First-principles data

With HSE06 hybrid DFT, we obtain for Nd₂SiP (Cmcm, No. 63) (remark: 4f moments left out) a total magnetic moment of 0.00 μB per formula unit.
Calculations on CsYbBr₃ (Pm3̄m, No. 221) with r2SCAN meta-GGA yield a total magnetic moment of 0.00 μB per formula unit.